Computed values

Formula  Space group  Theory  Result
MnNiIrGa  I-4m2  r2SCAN  electrons per atom (filled shells, Ga 4s) 1.2; band centre from the Fermi level (filled shells, Ga 4s) -7.88 eV; electrons per atom (filled shells, Ga 4p) 2.6; band centre from the Fermi level (filled shells, Ga 4p) -4.43 eV
AgPdSrSb2  I-4m2, tetragonal  r2SCAN+rVV10  electrons per atom (filled shells, Sb 5p) 3.9; band centre from the Fermi level (filled shells, Sb 5p) -3.41 eV
HfRhGa2  Cmcm  r2SCAN  electrons per atom (filled shells, Hf 5d) 2.9; band centre from the Fermi level (filled shells, Hf 5d) -2.45 eV; electrons per atom (filled shells, Rh 4d) 8.3; band centre from the Fermi level (filled shells, Rh 4d) -2.83 eV; electrons per atom (filled shells, Ga 4s) 1.0; band centre from the Fermi level (filled shells, Ga 4s) -7.22 eV
GaIn4IrLa  P4/mmm, tetragonal  r2SCAN  electrons per atom (filled shells, In 5s) 1.1; band centre from the Fermi level (filled shells, In 5s) -5.75 eV; electrons per atom (filled shells, In 5p) 1.8; band centre from the Fermi level (filled shells, In 5p) -3.32 eV; electrons per atom (filled shells, Ga 4s) 1.2; band centre from the Fermi level (filled shells, Ga 4s) -5.79 eV
CdMg2Sb2  P3m1, trigonal  r2SCAN+rVV10  electrons per atom (filled shells, Cd 4d) 10; band centre from the valence band top (filled shells, Cd 4d) -9.27 eV; electrons per atom (filled shells, Sb 5s) 1.8; band centre from the valence band top (filled shells, Sb 5s) -9.47 eV; electrons per atom (filled shells, Sb 5p) 4.8; band centre from the valence band top (filled shells, Sb 5p) -2.59 eV
CuCm2(SO4)2(TeO3)2  P-1, triclinic  r2SCAN+U  electrons per atom (filled shells, O 2p) 4.9; band centre from the valence band top (filled shells, O 2p) -3.00 eV
Ba2SbSe3  Immm, orthorhombic  r2SCAN+rVV10  electrons per atom (filled shells, Ba 5p) 6.0; band centre from the Fermi level (filled shells, Ba 5p) -13.27 eV; electrons per atom (filled shells, Sb 5s) 1.9; band centre from the Fermi level (filled shells, Sb 5s) -8.50 eV; electrons per atom (filled shells, Sb 5p) 2.9; electrons per atom (filled shells, Se 4p) 5.1
PbCaRb2F6  Fm-3m, cubic  r2SCAN  electrons per atom (filled shells, F 2p) 5.7; band centre from the valence band top (filled shells, F 2p) -2.72 eV